Computed values

HSE06 hybrid DFT predicts that a complex of a P atom occupying a Si lattice site and a La atom occupying a Hf lattice site (P_{Si}–La_{Hf}) in tetragonal HfSiO4 in I41/amd has a net spin magnetic moment m_s at defect charge +1 of 1 μ_B, a net spin magnetic moment m_s at defect charge 0 of 0 μ_B and a net spin magnetic moment m_s at defect charge -2 of 0 μ_B.
HSE06 hybrid DFT gives an oxygen–gallium divacancy (V_{O}–V_{Ga}) in monoclinic InGaZnO4 in P2/m (modeled as an ordered alloy) (remark: the host may rearrange around v_Ga–v_O(+2); a lower state of v_Ga–v_O(+2) may be missing) a net spin magnetic moment m_s at defect charge +2 of 1 μ_B.
HSE06 hybrid DFT gives a complex of an O-site vacancy and a B atom occupying a Be lattice site (V_{O}–B_{Be}) in wurtzite BeO (remark: B_Be–v_O(-3) can rearrange into a lower defect; B_Be–v_O can rearrange into a lower defect) a net spin magnetic moment m_s at defect charge -3 of 0 μ_B.
HSE06 hybrid DFT gives a complex of an Al-site vacancy and a Mg atom occupying an Al lattice site (V_{Al}–Mg_{Al}) in theta-Al2O3 (remark: Mg_Al–v_Al(-4) may not be converged; Mg_Al–v_Al can rearrange into a lower defect) a net spin magnetic moment m_s at defect charge -4 of 0 μ_B.
HSE06 hybrid DFT predicts that a complex of a Hf-site vacancy and a Ta atom occupying a Hf lattice site (V_{Hf}–Ta_{Hf}) in ordered Hf0.5Zr0.5O2 in Pc (modeled as an ordered alloy) (remark: the host may rearrange around Ta_Hf–v_Hf(0)) has a net spin magnetic moment m_s at defect charge 0 of 1 μ_B.